Computed values

We ran HSE06 hybrid DFT on Re incorporated on the W sublattice in ReO3-type tungstia (11.1% Re doping) (remark: doubtful) and found that its net spin magnetization integrated over the cell is 0.500 μ_B and its maximum spin magnetic moment on a single atom is 0.140 μ_B. When Se incorporated on the N sublattice in copper(I) tetracyanoborate (space group P4̄3m, No. 215) (12.5% Se doping) is calculated with HSE06 hybrid DFT, the net spin magnetization integrated over the cell is 1 μ_B and the maximum spin magnetic moment on a single atom is 0.375 μ_B.